According to r²SCAN, the (20$\bar{1}$) facet of V$_2$MnSe$_4$ (C2/m, monoclinic) (outermost layer Se, subsurface VSe, from the bulk band edges) has a surface electron affinity of 4.83 eV.
At the r²SCAN level, Y$_2$C$_3$N$_6$ (C2/m, monoclinic) (-2.4% biaxial strain in the (001) plane) shows an energy relative to the unstrained cell of 8.344 meV/atom and a mean in-plane stress, positive in tension of -4.548 GPa.
At the HSE06+SOC level, electrons in ThZr2F12 (C2/m) shows a Seebeck coefficient at 300 K (doping 1e+18 per cm³) of -632 μV/K, a Seebeck coefficient at 300 K (doping 1e+19 per cm³) of -434 μV/K, a Seebeck coefficient at 300 K (doping 1e+20 per cm³) of -240 μV/K and a Seebeck coefficient at 300 K (doping 1e+21 per cm³) of -67 μV/K.
At the HSE06 level, In on Si's site in amorphous Si3N4 (mean over sites) (remark: this method failed its lab check in oxides; a learned potential made the glass; the carrier often lies away from the defect) shows a transition level above valence band (0/-1) of 0.80 eV, a transition level below conduction band (0/-1) of 3.41 eV, a transition level above valence band (-1/-2) of 3.43 eV, a transition level below conduction band (-1/-2) of 0.78 eV, a transition level above valence band (-2/-3) of 3.42 eV and a transition level below conduction band (-2/-3) of 0.79 eV.